Calculated properties

Task: estimate the r²SCAN result for LaVGe3 (space group P63/mmc).
Answer: heat capacity at constant volume (50 K) 34.5 J/(mol K), heat capacity at constant volume (100 K) 80.0 J/(mol K), heat capacity at constant volume (200 K) 110.0 J/(mol K), heat capacity at constant volume (298 K) 117.5 J/(mol K), heat capacity at constant volume (600 K) 123.0 J/(mol K) and heat capacity at constant volume (1000 K) 124.0 J/(mol K)

Q: What does r2SCAN+rVV10 give for MgSb2F12 (magnesium hexafluoroantimonate) (space group C2)?
A: The heat capacity at constant volume (50 K) is 58 J/(mol K), the heat capacity at constant volume (100 K) is 142 J/(mol K), the heat capacity at constant volume (200 K) is 246 J/(mol K), the heat capacity at constant volume (298 K) is 297 J/(mol K), the heat capacity at constant volume (600 K) is 351 J/(mol K) and the heat capacity at constant volume (1000 K) is 364 J/(mol K).

Q: What does r²SCAN give for NbO(AsO4) (space group P4/n)?
A: The heat capacity at constant volume (50 K) is 16.8 J/(mol K), the heat capacity at constant volume (100 K) is 51.1 J/(mol K), the heat capacity at constant volume (200 K) is 98.7 J/(mol K), the heat capacity at constant volume (298 K) is 124.6 J/(mol K), the heat capacity at constant volume (600 K) is 156.8 J/(mol K) and the heat capacity at constant volume (1000 K) is 167.3 J/(mol K).

Q: What does r2SCAN+rVV10 give for TlCdBr3 (space group Pnma)?
A: The heat capacity at constant volume (50 K) is 78.0 J/(mol K), the heat capacity at constant volume (100 K) is 108.0 J/(mol K), the heat capacity at constant volume (200 K) is 120.0 J/(mol K), the heat capacity at constant volume (298 K) is 122.5 J/(mol K), the heat capacity at constant volume (600 K) is 124.0 J/(mol K) and the heat capacity at constant volume (1000 K) is 124.5 J/(mol K).

Q: What does r²SCAN give for MgTiNi2Bi2 (space group I-42d)?
A: The heat capacity at constant volume (50 K) is 41.4 J/(mol K), the heat capacity at constant volume (100 K) is 93.0 J/(mol K), the heat capacity at constant volume (200 K) is 130.8 J/(mol K), the heat capacity at constant volume (298 K) is 140.4 J/(mol K), the heat capacity at constant volume (600 K) is 147.6 J/(mol K) and the heat capacity at constant volume (1000 K) is 148.8 J/(mol K).

Task: estimate the r²SCAN result for Ca2(BO3)Cl (space group P21/c).
Answer: heat capacity at constant volume (50 K) 19.6 J/(mol K), heat capacity at constant volume (100 K) 60.9 J/(mol K), heat capacity at constant volume (200 K) 105.7 J/(mol K), heat capacity at constant volume (298 K) 127.4 J/(mol K), heat capacity at constant volume (600 K) 155.4 J/(mol K) and heat capacity at constant volume (1000 K) 166.6 J/(mol K)

Q: What does r2SCAN+rVV10 give for HfZr2S6 (space group C2/m)?
A: The heat capacity at constant volume (50 K) is 45.0 J/(mol K), the heat capacity at constant volume (100 K) is 109.8 J/(mol K), the heat capacity at constant volume (200 K) is 180.0 J/(mol K), the heat capacity at constant volume (298 K) is 202.5 J/(mol K), the heat capacity at constant volume (600 K) is 218.7 J/(mol K) and the heat capacity at constant volume (1000 K) is 222.3 J/(mol K).

Task: estimate the r2SCAN+U result for Zn2V3O8 (space group C2/m).
Answer: heat capacity at constant volume (50 K) 31 J/(mol K), heat capacity at constant volume (100 K) 91 J/(mol K), heat capacity at constant volume (200 K) 190 J/(mol K), heat capacity at constant volume (298 K) 244 J/(mol K), heat capacity at constant volume (600 K) 299 J/(mol K) and heat capacity at constant volume (1000 K) 315 J/(mol K)

Task: estimate the r2SCAN+U result for MgMo2O5 (space group Cmcm).
Answer: heat capacity at constant volume (50 K) 16.8 J/(mol K), heat capacity at constant volume (100 K) 55.2 J/(mol K), heat capacity at constant volume (200 K) 117.6 J/(mol K), heat capacity at constant volume (298 K) 150.4 J/(mol K), heat capacity at constant volume (600 K) 184.0 J/(mol K) and heat capacity at constant volume (1000 K) 193.6 J/(mol K)

Task: estimate the r²SCAN result for YBiO3 (space group R3c).
Answer: heat capacity at constant volume (50 K) 24.0 J/(mol K), heat capacity at constant volume (100 K) 52.0 J/(mol K), heat capacity at constant volume (200 K) 89.0 J/(mol K), heat capacity at constant volume (298 K) 105.0 J/(mol K), heat capacity at constant volume (600 K) 119.0 J/(mol K) and heat capacity at constant volume (1000 K) 122.5 J/(mol K)

Task: estimate the r²SCAN result for BaBe2(BO3)2 (space group Fddd).
Answer: heat capacity at constant volume (50 K) 26 J/(mol K), heat capacity at constant volume (100 K) 62 J/(mol K), heat capacity at constant volume (200 K) 116 J/(mol K), heat capacity at constant volume (298 K) 157 J/(mol K), heat capacity at constant volume (600 K) 224 J/(mol K) and heat capacity at constant volume (1000 K) 253 J/(mol K)

Q: What does r2SCAN+rVV10 give for Pt3GaO8 (space group R-3m)?
A: The heat capacity at constant volume (50 K) is 34 J/(mol K), the heat capacity at constant volume (100 K) is 76 J/(mol K), the heat capacity at constant volume (200 K) is 161 J/(mol K), the heat capacity at constant volume (298 K) is 216 J/(mol K), the heat capacity at constant volume (600 K) is 274 J/(mol K) and the heat capacity at constant volume (1000 K) is 289 J/(mol K).

Q: What does r²SCAN give for RbNF6 (space group R-3)?
A: The heat capacity at constant volume (50 K) is 53.6 J/(mol K), the heat capacity at constant volume (100 K) is 81.6 J/(mol K), the heat capacity at constant volume (200 K) is 130.4 J/(mol K), the heat capacity at constant volume (298 K) is 157.6 J/(mol K), the heat capacity at constant volume (600 K) is 186.4 J/(mol K) and the heat capacity at constant volume (1000 K) is 194.4 J/(mol K).

Q: What does r²SCAN give for CuAlCr4S8 (space group F-43m)?
A: The heat capacity at constant volume (50 K) is 41 J/(mol K), the heat capacity at constant volume (100 K) is 139 J/(mol K), the heat capacity at constant volume (200 K) is 259 J/(mol K), the heat capacity at constant volume (298 K) is 302 J/(mol K), the heat capacity at constant volume (600 K) is 337 J/(mol K) and the heat capacity at constant volume (1000 K) is 344 J/(mol K).

Task: estimate the r2SCAN+rVV10 result for Cs2PaCl6 (cesium hexachloroprotactinate(IV)) (space group Fm-3m).
Answer: heat capacity at constant volume (50 K) 119.7 J/(mol K), heat capacity at constant volume (100 K) 171.9 J/(mol K), heat capacity at constant volume (200 K) 206.1 J/(mol K), heat capacity at constant volume (298 K) 215.1 J/(mol K), heat capacity at constant volume (600 K) 222.3 J/(mol K) and heat capacity at constant volume (1000 K) 223.2 J/(mol K)

Task: estimate the r²SCAN result for YMgRh4In2 (space group P4/mmm).
Answer: heat capacity at constant volume (50 K) 57.6 J/(mol K), heat capacity at constant volume (100 K) 132.0 J/(mol K), heat capacity at constant volume (200 K) 177.6 J/(mol K), heat capacity at constant volume (298 K) 188.8 J/(mol K), heat capacity at constant volume (600 K) 196.8 J/(mol K) and heat capacity at constant volume (1000 K) 198.4 J/(mol K)

Task: estimate the r2SCAN+U result for Sr3PbNiO6 (space group R-3c).
Answer: heat capacity at constant volume (50 K) 44 J/(mol K), heat capacity at constant volume (100 K) 114 J/(mol K), heat capacity at constant volume (200 K) 199 J/(mol K), heat capacity at constant volume (298 K) 234 J/(mol K), heat capacity at constant volume (600 K) 263 J/(mol K) and heat capacity at constant volume (1000 K) 271 J/(mol K)

Task: estimate the r2SCAN+rVV10 result for La3BiS6 (space group R-3).
Answer: heat capacity at constant volume (50 K) 80 J/(mol K), heat capacity at constant volume (100 K) 160 J/(mol K), heat capacity at constant volume (200 K) 218 J/(mol K), heat capacity at constant volume (298 K) 234 J/(mol K), heat capacity at constant volume (600 K) 246 J/(mol K) and heat capacity at constant volume (1000 K) 248 J/(mol K)

Q: What does r²SCAN give for Ba5Rh2O9 (space group P321)?
A: The heat capacity at constant volume (50 K) is 91 J/(mol K), the heat capacity at constant volume (100 K) is 182 J/(mol K), the heat capacity at constant volume (200 K) is 294 J/(mol K), the heat capacity at constant volume (298 K) is 342 J/(mol K), the heat capacity at constant volume (600 K) is 382 J/(mol K) and the heat capacity at constant volume (1000 K) is 394 J/(mol K).

Q: What does r²SCAN give for CaZnP (space group C2/m)?
A: The heat capacity at constant volume (50 K) is 16.8 J/(mol K), the heat capacity at constant volume (100 K) is 43.2 J/(mol K), the heat capacity at constant volume (200 K) is 63.9 J/(mol K), the heat capacity at constant volume (298 K) is 69.6 J/(mol K), the heat capacity at constant volume (600 K) is 73.5 J/(mol K) and the heat capacity at constant volume (1000 K) is 74.4 J/(mol K).

Task: estimate the r2SCAN+rVV10 result for Cs2P2Se6 (space group Immm).
Answer: heat capacity at constant volume (50 K) 120 J/(mol K), heat capacity at constant volume (100 K) 173 J/(mol K), heat capacity at constant volume (200 K) 214 J/(mol K), heat capacity at constant volume (298 K) 231 J/(mol K), heat capacity at constant volume (600 K) 244 J/(mol K) and heat capacity at constant volume (1000 K) 247 J/(mol K)

Q: What does r2SCAN+rVV10 give for BaSb (space group P-62m)?
A: The heat capacity at constant volume (50 K) is 30.6 J/(mol K), the heat capacity at constant volume (100 K) is 43.4 J/(mol K), the heat capacity at constant volume (200 K) is 48.2 J/(mol K), the heat capacity at constant volume (298 K) is 49.0 J/(mol K), the heat capacity at constant volume (600 K) is 49.6 J/(mol K) and the heat capacity at constant volume (1000 K) is 49.8 J/(mol K).

Q: What does r²SCAN give for Cs2MgH4 (space group Pnma)?
A: The heat capacity at constant volume (50 K) is 50.4 J/(mol K), the heat capacity at constant volume (100 K) is 72.8 J/(mol K), the heat capacity at constant volume (200 K) is 100.1 J/(mol K), the heat capacity at constant volume (298 K) is 118.3 J/(mol K), the heat capacity at constant volume (600 K) is 149.8 J/(mol K) and the heat capacity at constant volume (1000 K) is 163.8 J/(mol K).

Task: estimate the r²SCAN result for KCa(CO3)F (potassium calcium carbonate fluoride) (space group P-6m2).
Answer: heat capacity at constant volume (50 K) 31.5 J/(mol K), heat capacity at constant volume (100 K) 76.3 J/(mol K), heat capacity at constant volume (200 K) 110.6 J/(mol K), heat capacity at constant volume (298 K) 126.7 J/(mol K), heat capacity at constant volume (600 K) 152.6 J/(mol K) and heat capacity at constant volume (1000 K) 164.5 J/(mol K)

Task: estimate the r²SCAN result for Sc3Ni2Si3 (space group Cmcm).
Answer: heat capacity at constant volume (50 K) 26.4 J/(mol K), heat capacity at constant volume (100 K) 90.4 J/(mol K), heat capacity at constant volume (200 K) 156.0 J/(mol K), heat capacity at constant volume (298 K) 177.6 J/(mol K), heat capacity at constant volume (600 K) 193.6 J/(mol K) and heat capacity at constant volume (1000 K) 197.6 J/(mol K)

Task: estimate the r²SCAN result for Li2SnS3 (space group C2/c).
Answer: heat capacity at constant volume (50 K) 27.6 J/(mol K), heat capacity at constant volume (100 K) 77.4 J/(mol K), heat capacity at constant volume (200 K) 123.0 J/(mol K), heat capacity at constant volume (298 K) 136.2 J/(mol K), heat capacity at constant volume (600 K) 146.4 J/(mol K) and heat capacity at constant volume (1000 K) 148.2 J/(mol K)

Q: What does r2SCAN+U give for double perovskite La2CoIrO6?
A: The heat capacity at constant volume (50 K) is 39 J/(mol K), the heat capacity at constant volume (100 K) is 97 J/(mol K), the heat capacity at constant volume (200 K) is 172 J/(mol K), the heat capacity at constant volume (298 K) is 206 J/(mol K), the heat capacity at constant volume (600 K) is 237 J/(mol K) and the heat capacity at constant volume (1000 K) is 245 J/(mol K).

Q: What does r2SCAN+rVV10 give for Ag2HgSnS4 (space group I-42m)?
A: The heat capacity at constant volume (50 K) is 80.8 J/(mol K), the heat capacity at constant volume (100 K) is 127.2 J/(mol K), the heat capacity at constant volume (200 K) is 172.0 J/(mol K), the heat capacity at constant volume (298 K) is 185.6 J/(mol K), the heat capacity at constant volume (600 K) is 196.0 J/(mol K) and the heat capacity at constant volume (1000 K) is 198.4 J/(mol K).

Q: What does r²SCAN give for SrNi2Ge2 (space group I4/mmm)?
A: The heat capacity at constant volume (50 K) is 42.0 J/(mol K), the heat capacity at constant volume (100 K) is 83.5 J/(mol K), the heat capacity at constant volume (200 K) is 111.0 J/(mol K), the heat capacity at constant volume (298 K) is 118.5 J/(mol K), the heat capacity at constant volume (600 K) is 123.0 J/(mol K) and the heat capacity at constant volume (1000 K) is 124.0 J/(mol K).

Task: estimate the r2SCAN+rVV10 result for C12H10MnN4O10 (space group C2/c).
Answer: heat capacity at constant volume (50 K) 78 J/(mol K), heat capacity at constant volume (100 K) 174 J/(mol K), heat capacity at constant volume (200 K) 296 J/(mol K), heat capacity at constant volume (298 K) 392 J/(mol K), heat capacity at constant volume (600 K) 618 J/(mol K) and heat capacity at constant volume (1000 K) 762 J/(mol K)

Task: estimate the r²SCAN result for YHSe (space group P-6m2).
Answer: heat capacity at constant volume (50 K) 12.6 J/(mol K), heat capacity at constant volume (100 K) 33.0 J/(mol K), heat capacity at constant volume (200 K) 45.9 J/(mol K), heat capacity at constant volume (298 K) 52.5 J/(mol K), heat capacity at constant volume (600 K) 65.1 J/(mol K) and heat capacity at constant volume (1000 K) 70.5 J/(mol K)

Q: What does r²SCAN give for double perovskite Sr2NdTaO6?
A: The heat capacity at constant volume (50 K) is 47 J/(mol K), the heat capacity at constant volume (100 K) is 107 J/(mol K), the heat capacity at constant volume (200 K) is 175 J/(mol K), the heat capacity at constant volume (298 K) is 206 J/(mol K), the heat capacity at constant volume (600 K) is 236 J/(mol K) and the heat capacity at constant volume (1000 K) is 244 J/(mol K).